Computed values

Within diffusion Monte Carlo on cohesion (with LDA's fixed nodes, against r2SCAN), AlSbF₈ in C2/c is found to have a DMC correction to E_coh of 0.02 eV atom⁻¹.

cubic BaZrO3 in Pm-3m was studied in diffusion Monte Carlo on cohesion (with LDA's fixed nodes, against r2SCAN), where its DMC correction to E_coh equals 0.08 eV atom⁻¹.